Calculated properties

formula & symmetry & case & method & remark & result \\
\hline
Y₂PtSb & Amm2 & - & r²SCAN+rVV10 & - & ⟨V_Bader⟩(Y) 16.1 Å³; ⟨V_Bader⟩(Pt) 32.8 Å³; ⟨V_Bader⟩(Sb) 33.6 Å³ \\
Sr3Ga2As4 & C2/c & holes & HSE06 + SOC & - & thermopower S with 1e+18 carriers/cm³ at 600 K 456 uV/K; thermopower S with 1e+19 carriers/cm³ at 600 K 264 uV/K; thermopower S with 1e+20 carriers/cm³ at 600 K 109 uV/K \\
ErScS3 & Pnma & - & r2SCAN meta-GGA & - & highest polar longitudinal optical phonon frequency 406 cm^-1 \\
Co₂Al₅ & P6₃/mmc & Fe as a dilute alloying solute & r2SCAN meta-GGA & it replaces Co & dissolution enthalpy under solute-saturated conditions 0.15 eV; volume change 0.5 Å³ per solute atom \\
MgAl₂O₄ & Cmcm & +0.5% uniaxial strain along [001] & TM & - & calculated lowest direct bandgap 5.266 eV \\
antifluorite K₂PtCl₆ & Fm3̄m & substitutional fluorine on the chlorine site, in equilibrium with the phases into which the crystal would decompose & r²SCAN+rVV10 with HSE06 band edges & - & defect formation energy at mid-gap 0.24 eV \\
marcasite-type RuTe₂ & - & - & r2SCAN meta-GGA & - & main component V_zz of the EFG tensor at Ru -4.13 ×10²¹ V/m²; Ru-site field-gradient asymmetry parameter 0.60; magnitude of C_Q(Ru) 46.0 MHz; maximum ruthenium nuclear quadrupole resonance (NQR) frequency 13.0 MHz; main component V_zz of the EFG tensor at Te 34.1 ×10²¹ V/m²; Te-site field-gradient asymmetry parameter 0.38 \\
double perovskite MgLa₂ZrO₆ & - & substitutional scandium on the zirconium site, 1 in 4 & RS-DDH & - & M_tot per cell 1 μ_B; largest local magnetic moment (spin contribution) 0.198 μ_B \\
Y₂Au₃Ga₂ & C2/m & - & r2SCAN meta-GGA & - & R(450 nm) 53 %; R(550 nm) 57 %; R(633 nm) 58 %; R(650 nm) 59 % \\
Ni₈Si₂B & C2/m & - & r2SCAN meta-GGA & - & unscreened Drude ħω_p 3.45 eV; minimum unscreened plasma energy over polarizations 2.78 eV; energy of the lowest plasmon mode 18.56 eV; localised surface plasmon Q factor (−ε_1/ε_2) for 633 nm light 0.20; solar absorptance of an opaque sample 42 %; luminous transmittance of a 10 nm thick film 28 % \\
TiHfS2Se2 & P-3m1 & at 6 GPa & rVV10 & - & N(E) within ~0.2 eV of E_F 0.214 states/eV per atom \\
Pb(111) on a ZrO₂(101) (tetragonal zirconia structure) substrate & - & - & r²SCAN+rVV10 & this method failed a lab check: a work of adhesion's change between two substrates & separation work 0.43 J/m^2; work of adhesion W_ad (at most 2γ_metal) 0.43 J/m^2; Young's contact angle 94 ° \\